According to r2SCAN, Ti2AlSi3 (No. 38) has a unit cell volume (Z = 2) of 174.4 Å³ and a volume per atom of 14.53 Å³.
At the r2SCAN level, Zn3Te2Se (No. 71) shows a unit cell volume of 263.8 Å³ and a number of formula units Z of 2.
At the PBE level, BaCaNb2O6 (No. 99) shows a unit cell volume (10 atoms) of 136.7 Å³.
At the HSE06 level, ScPt5As (No. 123) shows a unit cell volume of 112.4 Å³, a number of formula units Z of 1 and a volume per atom of 16.06 Å³.
At the r2SCAN level, Pu2Rh3Ga (No. 166) shows a unit cell volume (hexagonal axes, 18 atoms) of 320.9 Å³ and a volume per atom of 17.83 Å³.
At the r²SCAN+rVV10 level, Zr3Ag (Pm-3m) shows a unit cell volume (Z = 1) of 84.08 Å³ and a volume per atom of 21.02 Å³.
At the rSCAN level, BaCuAl6 (No. 123) shows a unit cell volume of 163.0 Å³, a number of formula units Z of 1 and a volume per atom of 20.38 Å³.
At the r²SCAN+D3(BJ) level, V3C (No. 59) shows a unit cell volume of 90.62 Å³ and a number of formula units Z of 2.
At the PET-OMAD-S (machine-learned potential) level, La2O2S (No. 139) shows a unit cell volume (10 atoms) of 187.9 Å³.
At the rev-vdW-DF2 level, ZrHfBr4Cl2 (No. 12) shows a unit cell volume (16 atoms) of 459.6 Å³.
At the r2SCAN level, MgIn12Bi3 (P4/mmm) shows a unit cell volume of 439.2 Å³, a number of formula units Z of 1 and a volume per atom of 27.45 Å³.
At the PBE level, cubic diamond (C) shows a unit cell volume of 45.42 Å³, a number of atoms in the cell of 8 and a volume per atom of 5.678 Å³.
At the PBEsol level, eta-MgZn2 (No. 194) shows a unit cell volume (Z = 4) of 190.3 Å³.
According to r2SCAN, WMoIrPt (Pmm2) has a unit cell volume of 60.11 Å³ and a number of formula units Z of 1.
According to r2SCAN, ZrWV2 (Fm-3m) has a unit cell volume of 254.6 Å³, a number of atoms in the cell of 16 and a volume per atom of 15.92 Å³.
At the PBE level, wurtzite ZnSe (No. 186) shows a unit cell volume (Z = 2) of 94.30 Å³.
According to PBEsol, MnCrCo2Ge2 (No. 12) has a unit cell volume (12 atoms) of 141.5 Å³.
According to PET-OMat-S (machine-learned potential), Zr5HfN6 (Pmmm) has a unit cell volume of 144.6 Å³ and a number of formula units Z of 1.
According to optB86b-vdW, La3B2N4 (No. 71) has a unit cell volume of 253.3 Å³, a number of atoms in the cell of 18 and a volume per atom of 14.07 Å³.
At the PBEsol level, MoS3 (No. 74) shows a unit cell volume of 297.4 Å³ and a number of formula units Z of 4.
At the r²SCAN-L level, rock-salt ThC (Fm-3m) shows a unit cell volume (8 atoms) of 154.0 Å³ and a volume per atom of 19.25 Å³.
According to r2SCAN, strontium sulfoapatite (Sr10(PO4)6S) has a unit cell volume (Z = 1) of 603.1 Å³ and a volume per atom of 14.71 Å³.
According to WC, K2Li2SnSe4 (No. 12) has a unit cell volume of 439.5 Å³, a number of formula units Z of 2 and a volume per atom of 24.42 Å³.
According to PBEsol, SrCaVMnO6 (No. 47) (remark: doubtful) has a unit cell volume of 106.9 Å³ and a number of atoms in the cell of 10.